DFT results

tetragonal LiFe(SeO3)2 in I-42d, No. 122
functional: r2SCAN+U
unit cell volume (Z = 8): 1144 Å³
volume per atom: 14.30 Å³

tetragonal RuZnSn4 in I4/mcm, No. 140
functional: DFT-r2SCAN
unit cell volume (24 atoms): 502.6 Å³

orthorhombic Fe2PtPd3Ir2 in Pmmm, No. 47
functional: DFT-r2SCAN
unit cell volume: 114.1 Å³
number of formula units Z: 1
volume per atom: 14.26 Å³

HfWN2 in P-6m2
functional: DFT-PBEsol
unit cell volume: 43.13 Å³
number of formula units Z: 1

orthorhombic SiGe3 in Imm2, No. 44
functional: Tersoff (force field)
unit cell volume (16 atoms): 351.0 Å³
volume per atom: 21.94 Å³

tetragonal Hf2TaTiO8 in P-4m2, No. 115
functional: DFT-PBE
unit cell volume: 130.7 Å³
number of formula units Z: 1
volume per atom: 10.89 Å³

tetragonal TaPd2Cu in I4/mmm, No. 139
functional: HISS
unit cell volume: 115.5 Å³
number of atoms in the cell: 8

rhombohedral Hf2Si3C2Ge3 in R3m, No. 160
functional: PET-MAD-S 1.6 (machine-learned potential)
unit cell volume (hexagonal axes, 30 atoms): 533.7 Å³

WCo4Ti5 in P4/mmm
functional: DFT-PBEsol
unit cell volume (10 atoms): 132.0 Å³

cubic Pb2AlTaO6 in Fm-3m, No. 225
functional: DFT-PBEsol
unit cell volume (40 atoms): 479.6 Å³

rhombohedral GaBiS2 in R-3m, No. 166
functional: GAM
unit cell volume (hexagonal axes): 324.2 Å³
number of atoms in the cell: 12

SrGa2 in P6/mmm
functional: DFT (LDA)
unit cell volume (Z = 1): 72.82 Å³

rhombohedral Pd in R-3m, No. 166
functional: MACE-MPA-0 (machine-learned potential)
unit cell volume (hexagonal axes, 9 atoms): 140.3 Å³

orthorhombic TaPdPt2 in Pmmn, No. 59
functional: r2SCAN+rVV10
unit cell volume: 122.2 Å³
number of atoms in the cell: 8

trigonal HfZr2Se6 in P-3m1, No. 164
functional: DFT-PBEsol
unit cell volume (Z = 1): 203.7 Å³
volume per atom: 22.63 Å³

CuPdTe2I in Pnma
functional: DFT-r2SCAN
unit cell volume (Z = 4): 522.4 Å³

rhombohedral Bi2SnTe4 in R-3m, No. 166
functional: DFT-PBE
unit cell volume (hexagonal axes): 739.0 Å³
number of formula units Z: 3

orthorhombic LuMnAl2 in Cmcm, No. 63
functional: DFT-r2SCAN
unit cell volume (16 atoms): 293.0 Å³

tetragonal BaIr2Sn2 in I4/mmm, No. 139
functional: r2SCAN+rVV10
unit cell volume: 236.2 Å³
number of formula units Z: 2

ScZr5Ru4 in P4/mmm
functional: PET-OMat-S (machine-learned potential)
unit cell volume (10 atoms): 186.5 Å³

BaMo6S8 in R-3
functional: MACE-MPA-0 (machine-learned potential)
unit cell volume (hexagonal axes, Z = 3): 899.7 Å³

PdPtGe2 in P21/m
functional: DFT-r2SCAN
unit cell volume: 130.5 Å³
number of atoms in the cell: 8

tetragonal Ga7As6Bi in I-4m2, No. 119
functional: PET-MAD-S 1.6+D3(BJ) (machine-learned potential)
unit cell volume: 661.4 Å³
number of formula units Z: 2

orthorhombic MgCdZn2O4 in Amm2, No. 38
functional: PBE+D3(BJ)
unit cell volume (16 atoms): 217.8 Å³